CuAu(101)–MgO(001) interface by r2SCAN+rVV10 → equilibrium interfacial distance d_0 2.75 Å
a-Sc0.8Ba0.2O1.4 in contact with GaN by r2SCAN with hybrid band edges (remark: a learned potential made the glass; this method failed a lab check: barrier for electrons) → conduction-band offset (Sc0.8Ba0.2O1.4 minus GaN) 1.81 eV
monoclinic hafnium(IV) oxide (space group P21/c, monoclinic), Li-N pair (Li_i–N_O) by HSE06 → pairing energy for (N_O–Li_i)³⁺ from N_O²⁺ + Li_i⁺ (energy released on pairing) -0.48 eV, pairing energy for (N_O–Li_i)²⁺ from N_O⁺ + Li_i⁺ (energy released on pairing) -0.08 eV, pairing energy for (N_O–Li_i)⁰ from N_O⁻ + Li_i⁺ (energy released on pairing) 0.38 eV
amorphous Si41Al38Ca21 oxide by r2SCAN+rVV10 (remark: a learned potential made the glass) → harmonic c_V at 500 K 0.954 J/g·K, harmonic c_V at 600 K 1.01 J/g·K